Calculated properties

1. V14MoRh [P4/mmm, no. 123]: r²SCAN Poisson ratio 0.39, density 7.08 g/cm³, hydrostatic bulk modulus 195 GPa